Computed values

We ran r2SCAN on BaY2PdO5 (P4/mbm) and found that its field gradient Vzz (Ba) is -8.32 ×10²¹ V/m², its field gradient's asymmetry (Ba) is 0.00, its quadrupole coupling size (Ba) is 47.5 MHz, its highest NQR line (Ba) is 23.7 MHz, its field gradient Vzz (Y) is 5.16 ×10²¹ V/m² and its field gradient's asymmetry (Y) is 0.02.
We ran r2SCAN on LaMg6Ni6 (Immm) and found that its field gradient Vzz (La) is -0.80 ×10²¹ V/m², its field gradient's asymmetry (La) is 0.20, its quadrupole coupling size (La) is 3.99 MHz and its highest NQR line (La) is 0.851 MHz.
When LiMgInMo3O12 (P-1) is calculated with r2SCAN, the field gradient Vzz (Li) is -0.103 ×10²¹ V/m², the field gradient's asymmetry (Li) is 0.72, the quadrupole coupling size (Li) is 0.099 MHz, the highest NQR line (Li) is 0.054 MHz, the field gradient Vzz (Mg) is 0.62 ×10²¹ V/m² and the field gradient's asymmetry (Mg) is 0.57.
When Ni2GeTe (Pmmn) is calculated with r2SCAN, the field gradient Vzz (Ni) is -2.10 ×10²¹ V/m², the field gradient's asymmetry (Ni) is 0.75, the quadrupole coupling size (Ni) is 8.21 MHz, the highest NQR line (Ni) is 4.48 MHz, the field gradient Vzz (Ge) is 5.39 ×10²¹ V/m² and the field gradient's asymmetry (Ge) is 0.85.
We ran r2SCAN on Na2Rh2SnO6 (C2/m) and found that its field gradient Vzz (Sn) is 10.4 ×10²¹ V/m² and its field gradient's asymmetry (Sn) is 0.32.
When Ga2TeSe2 (I41md) is calculated with r2SCAN+rVV10, the field gradient Vzz (Ga) is -4.66 ×10²¹ V/m², the field gradient's asymmetry (Ga) is 0.38, the quadrupole coupling size (Ga) is 19.3 MHz, the highest NQR line (Ga) is 9.87 MHz, the field gradient Vzz (Te) is -54.1 ×10²¹ V/m² and the field gradient's asymmetry (Te) is 0.43.
When Cu2InAlSe4 (I-42m) is calculated with r2SCAN, the field gradient Vzz (Se) is -13.7 ×10²¹ V/m² and the field gradient's asymmetry (Se) is 0.89.
When YZrP (I4/mmm) is calculated with r2SCAN, the field gradient Vzz (P) is 0.61 ×10²¹ V/m² and the field gradient's asymmetry (P) is 0.00.
When K2U2MoO10 (P2_1/c) is calculated with r2SCAN, the field gradient Vzz (Mo) is 4.93 ×10²¹ V/m², the field gradient's asymmetry (Mo) is 0.66, the quadrupole coupling size (Mo) is 2.62 MHz and the highest NQR line (Mo) is 0.734 MHz.
We ran r2SCAN on RhVO4 (rhodium vanadate) (I4_1md) and found that its field gradient Vzz (Rh) is -4.82 ×10²¹ V/m², its field gradient's asymmetry (Rh) is 0.64, its field gradient Vzz (V) is 5.80 ×10²¹ V/m², its field gradient's asymmetry (V) is 0.26, its quadrupole coupling size (V) is 7.29 MHz and its highest NQR line (V) is 1.55 MHz.
When Sc2Ti2CBi2 (I4/mmm) is calculated with r2SCAN, the field gradient Vzz (Sc) is -4.73 ×10²¹ V/m², the field gradient's asymmetry (Sc) is 0.01, the quadrupole coupling size (Sc) is 25.2 MHz, the highest NQR line (Sc) is 5.40 MHz, the field gradient Vzz (Ti) is -10.4 ×10²¹ V/m² and the field gradient's asymmetry (Ti) is 0.22.
When Bi2MnRuO8 (Cmmm) is calculated with r2SCAN+U, the field gradient Vzz (Bi) is -20.1 ×10²¹ V/m², the field gradient's asymmetry (Bi) is 0.92, the quadrupole coupling size (Bi) is 205 MHz, the highest NQR line (Bi) is 31.7 MHz, the field gradient Vzz (Mn) is 0.65 ×10²¹ V/m² and the field gradient's asymmetry (Mn) is 0.66.
We ran r2SCAN on CaCo2B6 (Immm) and found that its field gradient Vzz (Ca) is -0.45 ×10²¹ V/m², its field gradient's asymmetry (Ca) is 0.88, its quadrupole coupling size (Ca) is 0.443 MHz, its highest NQR line (Ca) is 0.087 MHz, its field gradient Vzz (Co) is -2.60 ×10²¹ V/m² and its field gradient's asymmetry (Co) is 0.61.
When CaSc5Pt6 (Cmmm) is calculated with r2SCAN, the field gradient Vzz (Ca) is 0.11 ×10²¹ V/m², the field gradient's asymmetry (Ca) is 0.90, the quadrupole coupling size (Ca) is 0.111 MHz and the highest NQR line (Ca) is 0.022 MHz.
We ran r2SCAN+rVV10 on C10H16CdN6NiO2 (C2/c) and found that its field gradient Vzz (Cd) is -4.48 ×10²¹ V/m², its field gradient's asymmetry (Cd) is 0.24, its field gradient Vzz (Ni) is -3.98 ×10²¹ V/m², its field gradient's asymmetry (Ni) is 0.02, its quadrupole coupling size (Ni) is 15.6 MHz and its highest NQR line (Ni) is 7.79 MHz.
When ZrPd5Zn (P4/mmm) is calculated with r2SCAN, the field gradient Vzz (Zr) is -1.36 ×10²¹ V/m², the field gradient's asymmetry (Zr) is 0.00, the quadrupole coupling size (Zr) is 5.80 MHz, the highest NQR line (Zr) is 1.74 MHz, the field gradient Vzz (Zn) is -1.43 ×10²¹ V/m² and the field gradient's asymmetry (Zn) is 0.00.